## Sc4CoRh5Sn4 (Pm)
DFT (PBEsol) results
enthalpy of formation: -0.85 eV per atom